MgRuIrSb (F4̄3m, no. 216); r2SCAN; shortest Mg–Ir bond length 2.72 Å; shortest Ru–Sb bond length 2.72 Å